Calculated properties

* tetragonal BaTiO3 (P4mm): G₀W₀@r2SCAN (with r2SCAN's spin-orbit coupling added) theoretical difference between the direct and fundamental band gaps (G0W0+SOC) 0.45 eV
* C18H20 (P21/c): r2SCAN+rVV10 shifted to the HSE06 gap n (λ = 589 nm, E at 24° to c) 1.75, refractive index at 589 nm for light polarized along b 1.75, n(589 nm) at 50° from the a axis 1.89
* Ag2As2O7 (C2/m, No. 12): r²SCAN electron occupation of the 4d subshell per silver atom 9.4, Ag 4d-band center vs. VBM (occupied states) -2.65 eV, electron occupation of the 4s subshell per arsenic atom 0.5, As 4s-band center vs. VBM (occupied states) -9.43 eV, electron occupation of the 4p subshell per arsenic atom 1.2, As 4p-band center vs. VBM (occupied states) -5.50 eV
* CdZn4Se2Te3 (R3m, No. 160), [1-100] axis strained by +2%, remaining dimensions unchanged: r²SCAN theoretical direct band gap 0.633 eV
* lisiguangite (BiCuPtS3), vacancy on the sulfur sublattice (VS), 4a site, fractional coordinates 0.24, 0.13, 0.91, growth limit where the defect forms most readily: r2SCAN with HSE06 band edges formation energy with the Fermi level at midgap 1.45 eV
* VFeRuSi (F-43m): r²SCAN rigidity modulus 88.0 GPa, tensile modulus 234 GPa, Poisson's ratio σ 0.33, mass per unit volume 8.04 g/cm3, bulk modulus −V(∂P/∂V) 226 GPa, AU 0.91
* ZrRh2Cu (P4/mmm): r²SCAN (remark: metallic, and in good metals electrons carry most of the heat) electronic heat conductivity λe at 300 K by the Wiedemann–Franz–Lorenz law 38 W/(m·K), K/G 2.31, P-wave velocity VP 5.57 km/s, sound velocity vT (shear mode) 2.92 km/s, average speed of sound 3.27 km/s, Debye temperature (ΘD) 396 K, κL,min 1.1 W/(m·K)
* Ca2Pd2Sn (C2/c, No. 15): r²SCAN ρλ product along the least favorable axis 26.1 ×10⁻¹⁶ Ω m²
* HfFeSi2 (Immm): r²SCAN average Bader charge of Hf 1.50 e, average Bader charge of Fe -0.29 e, average Bader charge of Si -0.61 e
* Ba3AlO4 (Pnma, No. 62): r²SCAN elastic tensor component C44 39.4 GPa, elastic tensor component C55 34.6 GPa, elastic tensor component C66 33.5 GPa
* SiGe (Imm2): PET-OMAD-S (machine-learned potential) mean atomic volume 21 Å3/atom
* LuAgS2 (I41md, No. 109), pressure: 1.5 GPa: GGA-PBEsol theoretical bandgap energy 0.8 eV